## Rb2AgBiF6 in Fm-3m
HSE06 hybrid DFT results
volume of the unit cell (Z = 4): 816.2 Å³

## C2La9Sn3 in #164
DFT (PBEsol) results
volume of the unit cell (14 atoms): 388.8 Å³
volume per atom: 27.77 Å³

## GeMg2P4Si in #82
r2SCAN meta-GGA results
volume of the unit cell: 343.2 Å³
number of atoms in the cell: 16
volume per atom: 21.45 Å³

## Co2MoTi in #139
DFT (PBEsol) results
volume of the unit cell (Z = 2): 99.79 Å³

## Hg2Te3Zn in #139
HSE06 hybrid DFT results
volume of the unit cell: 320.2 Å³
number of formula units Z: 2

## GeIn4Mg2Na8S11Se4SnTe in #1
r2SCANh results
volume of the unit cell (32 atoms): 690.9 Å³
volume per atom: 21.59 Å³

## BaHfN2 in #129
r2SCAN+rVV10 results
volume of the unit cell (Z = 2): 141.8 Å³

## KNi2Sn2 in #139
r2SCAN meta-GGA results
volume of the unit cell (10 atoms): 229.0 Å³

## C22Br14 in C2/m
r2SCAN+D3(BJ) results
volume of the unit cell: 1447 Å³
number of atoms in the cell: 72

## Cs2LiInI6 in P4/mmm
revPBE+D3(BJ) results
volume of the unit cell (Z = 1): 425.9 Å³

## F6LiNiRb2 in #12
r2SCAN+U results
volume of the unit cell (40 atoms): 623.6 Å³

## CaF6Re in #148
DFT (PBEsol) results
volume of the unit cell (hexagonal axes): 434.3 Å³
number of atoms in the cell: 24
volume per atom: 18.10 Å³

## CuInIrTi in #216
PET-OMat-S (machine-learned potential) results
volume of the unit cell: 253.5 Å³
number of atoms in the cell: 16

## Ni3Pt2Y3 in #189
r2SCAN meta-GGA results
volume of the unit cell (Z = 1): 147.3 Å³
volume per atom: 18.42 Å³

## BiNbZr3 in #12
r2SCAN meta-GGA results
volume of the unit cell: 457.6 Å³
number of formula units Z: 4

## TlY2Zn2 in #127
r2SCAN+rVV10 results
volume of the unit cell: 225.1 Å³
number of formula units Z: 2